First-principles data

C₄H₆N₄O₇ in P1̄, No. 2 by r2SCAN+rVV10 shifted to the HSE06 gap -> long-wavelength index of refraction 1.71, optical dielectric constant 2.93, real refractive index (589 nm) 1.75, optical birefringence (λ → ∞) 0.230, birefringence (λ = 589 nm) 0.251, Abbe number 29
K₃LaAc₂S₆ in C2/m, No. 12 by r2SCAN+rVV10 shifted to the HSE06 gap -> long-wavelength index of refraction 2.09, optical dielectric constant 4.38, real refractive index (589 nm) 2.18, optical birefringence (λ → ∞) 0.102, birefringence (λ = 589 nm) 0.124, Abbe number 16
Rb₃UCl₇ in Cm, No. 8 by r2SCAN+U shifted to the HSE06 gap -> long-wavelength index of refraction 1.62, optical dielectric constant 2.64, real refractive index (589 nm) 1.65, optical birefringence (λ → ∞) 0.022, birefringence (λ = 589 nm) 0.027, Abbe number 33
Ca4Cu3Zn2P5 in P63/mmc by r2SCAN shifted to the HSE06 gap -> long-wavelength index of refraction 3.15, optical dielectric constant 9.93, real refractive index (589 nm) 3.78, optical birefringence (λ → ∞) 0.188, birefringence (λ = 589 nm) 0.316, direct absorption onset at α = 1 μm⁻¹ 2.28 eV